{"formula": "TiNiAs2", "sg": "P-3m1, no. 164", "xc": "r2SCAN meta-GGA", "unit-cell volume [Å³]": 62.16, "number of formula units Z": 1}
{"formula": "Mg2AlSi2", "sg": "P4/mbm, no. 127", "xc": "r2SCAN meta-GGA", "unit cell volume [Å³]": 178.3, "number of formula units Z": 2}
{"formula": "Sr4HfTi3O11", "sg": "Pm", "xc": "SevenNet-0 (machine-learned potential)", "volume of the conventional unit cell (Z = 1) [Å³]": 256.2, "volume per atom [Å³]": 13.48}
{"formula": "scheelite-type YVO4", "xc": "DFT (PBEsol)", "unit cell volume [Å³]": 279.2, "number of formula units Z": 4, "volume per atom [Å³]": 11.63}
{"formula": "HgIn2Te4", "sg": "C2, no. 5", "xc": "PBEsol+D3", "unit cell volume [Å³]": 466.4, "number of atoms in the cell": 14, "volume per atom [Å³]": 33.32}
{"formula": "C21H12OTe2", "sg": "P2/c", "xc": "r2SCAN+D3(BJ)", "remark": "doubtful: the cells may differ in a second way, such as a distortion that only some of them made, so their differences needn't come from the stated change", "unit cell volume (72 atoms) [Å³]": 820.9, "volume per atom [Å³]": 11.40}
{"formula": "Gd5Si3", "sg": "P63/mcm", "xc": "HSE06+D3", "unit cell volume (16 atoms) [Å³]": 386.1, "volume per atom [Å³]": 24.13}
{"formula": "Ti2Ru3Ni2Al3", "sg": "P4mm, no. 99", "xc": "r2SCAN meta-GGA", "volume of the unit cell (10 atoms) [Å³]": 132.7}
{"formula": "CuBiS2", "sg": "Pnma, no. 62", "xc": "PET-OMat-S (machine-learned potential)", "conventional cell volume [Å³]": 358.0, "number of formula units Z": 4}
{"formula": "W2IrPt", "sg": "Pmm2, no. 25", "xc": "DFT (PBEsol)", "unit cell volume (Z = 1) [Å³]": 59.52}
{"formula": "ScTlTe3", "sg": "Cmc2_1, no. 36", "xc": "r2SCAN+D3(BJ)", "unit-cell volume (20 atoms) [Å³]": 667.4, "volume per atom [Å³]": 33.37}
{"formula": "KScHf2O6", "sg": "Amm2, no. 38", "xc": "DFT (PBEsol)", "cell volume (20 atoms) [Å³]": 270.9, "volume per atom [Å³]": 13.54}
{"formula": "PtSeO4", "sg": "Cmcm, no. 63", "xc": "r2SCAN+D3(BJ)", "unit cell volume [Å³]": 283.2, "number of formula units Z": 4}
{"formula": "Na3W4O13", "sg": "I4/mmm, no. 139", "xc": "r2SCAN meta-GGA", "volume of the conventional unit cell (40 atoms) [Å³]": 485.2}
{"formula": "TiNi2Si2", "sg": "Fmmm, no. 69", "xc": "DFT (PBEsol)", "conventional cell volume [Å³]": 252.4, "number of atoms in the cell": 20}
{"formula": "Rb5I3BrCl", "sg": "I4mm", "xc": "r2SCAN+rVV10", "volume of the conventional unit cell [Å³]": 892.4, "number of formula units Z": 2, "volume per atom [Å³]": 44.62}
{"formula": "Nd5NiS4", "sg": "C2/m, no. 12", "xc": "r2SCAN meta-GGA", "conventional cell volume (20 atoms) [Å³]": 480.8}
{"formula": "Li2TlRhO4", "sg": "P2/m, no. 10", "xc": "optB88-vdW", "volume of the unit cell [Å³]": 87.91, "number of formula units Z": 1}
{"formula": "Au2Zr5N4", "sg": "R-3m, no. 166", "xc": "r2SCAN meta-GGA", "cell volume (hexagonal axes) [Å³]": 470.9, "number of formula units Z": 3}
{"formula": "CdAlSbTe", "sg": "R3m, no. 160", "xc": "r2SCAN+rVV10", "unit cell volume (hexagonal axes, Z = 6) [Å³]": 759.6}
{"formula": "Ga6AsP5", "sg": "R3, no. 146", "xc": "PET-OMAD-S (machine-learned potential)", "cell volume (hexagonal axes, 36 atoms) [Å³]": 737.9, "volume per atom [Å³]": 20.50}
{"formula": "Pb3SnSeS3", "sg": "Cm", "xc": "DFT (PBEsol)", "unit cell volume (16 atoms) [Å³]": 413.2}
{"formula": "NaMg2AlSe4", "sg": "I-42m, no. 121", "xc": "MACE-MPA-0 (machine-learned potential)", "cell volume [Å³]": 433.5, "number of formula units Z": 2}
{"formula": "NiPdF6", "sg": "R-3", "xc": "r2SCAN+U", "unit cell volume (hexagonal axes) [Å³]": 281.3, "number of atoms in the cell": 24}